DFT results

r²SCAN predicts that In1 Pd4 Sn1 Zn2 [P4/mmm] has a real part of the dielectric constant at a wavelength of 633 nm of -6.6 and an imaginary permittivity ε″ at 633 nm of 3.1. r²SCAN gives Ba3Rh2Sn4 [C2/m] a real part of the dielectric constant at a wavelength of 633 nm of 2.4 and an imaginary permittivity ε″ at 633 nm of 15. r²SCAN predicts that C4 Fe4 Gd1 Sr1 [P4/mmm] has a real part of the dielectric constant at a wavelength of 633 nm of 3.3 and an imaginary permittivity ε″ at 633 nm of 15. r²SCAN+rVV10 predicts that RbCuPtSe3 [P21/m] has a real part of the dielectric constant at a wavelength of 633 nm of 5.8 and an imaginary permittivity ε″ at 633 nm of 10. r²SCAN gives Au1 C2 Sc4 Zn1 [P-6m2] a real part of the dielectric constant at a wavelength of 633 nm of 8.3 and an imaginary permittivity ε″ at 633 nm of 17. r²SCAN gives Mn2 Si1 [P-62m] a real part of the dielectric constant at a wavelength of 633 nm of -0.19 and an imaginary permittivity ε″ at 633 nm of 21. r²SCAN predicts that tantalum hemicarbide [Pnnm] has a real part of the dielectric constant at a wavelength of 633 nm of 4.7 and an imaginary permittivity ε″ at 633 nm of 20. r²SCAN gives Ni2Bi3Te [C2/m] a real part of the dielectric constant at a wavelength of 633 nm of -1.1 and an imaginary permittivity ε″ at 633 nm of 25.